With r2SCANh, we obtain for lutetium tantalate in P4/nbm, #125 a unit cell volume of 139.2 Å³ and a number of formula units Z of 2.
With MACE-MPA-0 (machine-learned potential), we obtain for C2 Mo1 Si1 Ta2 in I4mm, #107 a unit cell volume (Z = 2) of 160.2 Å³ and a volume per atom of 13.35 Å³.
With DFT-LDA, we obtain for Au2 Li1 Pb1 Sn2 in R3m, #160 a volume of the conventional unit cell (hexagonal axes, 18 atoms) of 418.0 Å³.
With DFT (PBEsol), we obtain for As4 Sc5 Se1 in I4/m, #87 a cell volume V (Z = 2) of 396.6 Å³.
Calculations on As1 Mg2 P3 Sn2 in C2, #5 with SCAN0 yield a unit cell volume (16 atoms) of 401.2 Å³.
With r2SCAN+U, we obtain for O6 Ti1 V3 in R3, #146 a unit cell volume (hexagonal axes) of 307.8 Å³ and a number of atoms in the cell of 30.
With DFT (r2SCAN), we obtain for Ni1 P1 Sr2 in Amm2, #38 a unit cell volume (Z = 2) of 203.1 Å³.
Calculations on Bi1 Co1 Nb3 in P2_1/m, #11 with DFT (r2SCAN) yield a unit-cell volume of 185.9 Å³ and a number of formula units Z of 2.
With r2SCANh, we obtain for aluminum antimonide in F-43m, #216 a volume of the conventional unit cell (8 atoms) of 234.4 Å³.
Calculations on In6PAs4Sb in P3m1 with WC yield a unit-cell volume (Z = 1) of 343.0 Å³.
Calculations on CrB-type niobium monoboride in Cmcm, #63 with PET-OMat-S (machine-learned potential) yield a cell volume of 92.60 Å³ and a number of formula units Z of 4.
Calculations on Al1 Au1 Se2 in I-42d, #122 with DFT (PBE) yield a volume of the unit cell of 399.0 Å³ and a number of formula units Z of 4.
Calculations on Zn6TeSO4 in Cm with DFT (PBE) yield a unit cell volume (Z = 2) of 373.3 Å³.
Calculations on Bi3 O6 Sc1 in R-3, #148 with DFT (PBEsol) yield a unit cell volume (hexagonal axes, 60 atoms) of 939.1 Å³ and a volume per atom of 15.65 Å³.
Calculations on Hf1 Pt1 Se2 Te2 in Pm, #6 with DFT-LDA yield a unit cell volume of 143.7 Å³ and a number of atoms in the cell of 6.
Calculations on Cd6 S1 Se3 Te2 in P31m, #157 with SG4 yield a volume of the unit cell (12 atoms) of 353.9 Å³ and a volume per atom of 29.49 Å³.
Calculations on Cl4 Ge2 H2 in P2_1/c, #14 with r2SCAN+rVV10 yield a cell volume V of 366.8 Å³, a number of formula units Z of 2 and a volume per atom of 22.93 Å³.
Calculations on theta-aluminum oxide with MACE-MPA-0 (machine-learned potential) yield a unit-cell volume of 193.1 Å³, a number of formula units Z of 4 and a volume per atom of 9.656 Å³.
Calculations on mullite-type Bi2Ga4O9 with r2SCANh yield a cell volume (Z = 2) of 387.9 Å³.
Calculations on Ce3 Li2 Na1 S6 in C2/m, #12 with hybrid DFT (HSE06) yield a volume of the conventional unit cell of 561.0 Å³ and a number of atoms in the cell of 24.
With DFT (PBE), we obtain for zinc-blende gallium(III) phosphide in F-43m, #216 a unit cell volume (8 atoms) of 168.3 Å³.
Calculations on As3 Ga5 Sb2 in R3m, #160 with DFT (PBE) yield a unit cell volume (hexagonal axes) of 786.6 Å³ and a number of formula units Z of 3.
Calculations on K2 O6 Rb3 Te1 in C2/m, #12 with DFT (r2SCAN) yield a volume of the conventional unit cell (Z = 2) of 447.8 Å³ and a volume per atom of 18.66 Å³.
With PBEsol+U+D3(BJ)-ATM, we obtain for N1 O5 V1 in P4/nmm, #129 a unit cell volume of 142.1 Å³, a number of atoms in the cell of 14 and a volume per atom of 10.15 Å³.